| Compound | Symmetry | Case | Theory | r2SCAN-calculated adhesion work of the interface with (0001) sapphire [J/m2] | W$_{ad}$/W$_{coh}$ on α-Al2O3(0001) (r2SCAN) |
|---|---|---|---|---|---|
| BaMg5Tl2 | Immm | partner: sapphire(0001) | r²SCAN | 1.56 | 1.07 |